DFT results

compound, symmetry, system, method, remark, result, lab value
Nb2CSi, Imm2, -, PBEsol+DMFT, -, coefficient of the T-linear term in the electronic heat capacity 3.716 mJ/(mol K²), -
Cu7Al, Fm-3m, -, r2SCAN, -, constant-volume heat capacity at 50 K 45.6 J/(mol K); constant-volume heat capacity at 100 K 120.0 J/(mol K); constant-volume heat capacity at 200 K 172.0 J/(mol K); constant-volume heat capacity at 298 K 186.4 J/(mol K); constant-volume heat capacity at 600 K 196.0 J/(mol K); constant-volume heat capacity at 1000 K 198.4 J/(mol K), -
InAl5Sb6, R3, -, PET-OMAD-S (machine-learned potential), -, frequency of the lowest Γ-point optical mode (negative values denote imaginary frequencies) 42.56 1/cm; average linear thermal expansion coefficient at 300 K 7.075 ppm/°C; Grüneisen γ(300 K) 0.819; Cp (300 K) 278.2 J/(mol K); standard entropy at 298.15 K 426.2 J/(mol K), -
"Mo-Si amorphous alloy (33 at.% Si, balance Mo)", -, -, r2SCAN, a learned potential made the glass; some cells are partly ordered, vibrational entropy at 300 K 3.37 k_B per atom; vibrational zero-point energy 41.4 meV atom⁻¹, -
YCu4Au, F-43m, -, r2SCAN, -, E above hull 0.0 meV atom⁻¹; E_coh 4.20 eV per atom; DOS at EF 0.55 per eV per atom; unrenormalized Sommerfeld coefficient γ0 7.80 mJ/(mol K²); calculated density 10.16 g/cc; formation enthalpy with spin-orbit coupling -0.353 eV per atom, -
AuO₂Sc, #194, -, "a learned potential, harmonic, on a structure that the potential relaxed and DFT didn't", -, "MLIP ratio of the top to the bottom of the first phonon gap (1 if gapless) 1; zero-point energy from a machine-learned potential 61.1 meV atom⁻¹; S_vib (298 K, MLIP) 93.6 J/(mol K)", -
VCr, Pm-3m, -, PBEsol, -, average linear thermal expansion coefficient at 300 K 6.862 ppm/°C; Grüneisen γ(300 K) 1.569; Cp (300 K) 45.82 J/(mol K); standard entropy at 298.15 K 46.76 J/(mol K), -
Ca₃Ga₂Pt₇, #166, -, r2SCAN, -, E above hull 9 meV atom⁻¹; E_coh 5.28 eV per atom; DOS at EF 0.35 per eV per atom; unrenormalized Sommerfeld coefficient γ0 9.8 mJ/(mol K²); calculated density 12.29 g/cc; formation enthalpy with spin-orbit coupling -0.944 eV per atom, -
As₂LaNi(100) surface, #129, 4.0 Å thin film, PBEsol+DMFT, -, coefficient of the T-linear term in the electronic heat capacity 4.408 mJ/(mol K²), -
Ca₈MgSr₂, #123, -, r2SCAN, -, E above hull 83 meV atom⁻¹; E_coh 1.93 eV per atom; DOS at EF 1.20 per eV per atom; unrenormalized Sommerfeld coefficient γ0 31.1 mJ/(mol K²); calculated density 1.74 g/cc, -
N₃Sc₂Ti, #139, -, PBEsol+DMFT, -, coefficient of the T-linear term in the electronic heat capacity 3.588 mJ/(mol K²), -
Ga₂Ni₉S₂, #119, -, r2SCAN, -, E above hull 5 meV atom⁻¹; E_coh 4.45 eV per atom; DOS at EF 0.61 per eV per atom; unrenormalized Sommerfeld coefficient γ0 18.6 mJ/(mol K²); calculated density 7.81 g/cc, -
NiSn, #194, -, r2SCAN, -, E above hull 0.0 meV atom⁻¹; E_coh 4.17 eV per atom; DOS at EF 0.48 per eV per atom; unrenormalized Sommerfeld coefficient γ0 2.26 mJ/(mol K²); calculated density 8.67 g/cc; formation enthalpy with spin-orbit coupling -0.207 eV per atom, NiSn (phase not stated): formation enthalpy = -62.7 kJ/mol (298 K)
Cu₂LaSi₂, #139, -, r2SCAN, -, vibrational contribution to the entropy at 50 K 12.5 J/(mol K); vibrational contribution to the entropy at 100 K 47.5 J/(mol K); vibrational contribution to the entropy at 200 K 109.0 J/(mol K); vibrational contribution to the entropy at 298 K 153.0 J/(mol K); vibrational contribution to the entropy at 600 K 236.0 J/(mol K); vibrational contribution to the entropy at 1000 K 299.0 J/(mol K), -
AlIrTi₂, #216, -, r2SCAN, -, E above hull 62 meV atom⁻¹; E_coh 5.80 eV per atom; DOS at EF 0.55 per eV per atom; unrenormalized Sommerfeld coefficient γ0 5.16 mJ/(mol K²); calculated density 8.68 g/cc; formation enthalpy with spin-orbit coupling -0.776 eV per atom, -
AuCHf₂V, #123, -, r2SCAN, -, E above hull 46 meV atom⁻¹; E_coh 6.32 eV per atom; DOS at EF 0.35 per eV per atom; unrenormalized Sommerfeld coefficient γ0 4.15 mJ/(mol K²); calculated density 12.78 g/cc; formation enthalpy with spin-orbit coupling -0.653 eV per atom, -